Calculated properties

r2SCAN gives tetragonal Sc2CuSi2 (scandium copper silicide) in P4/mbm a bulk modulus of 109 GPa.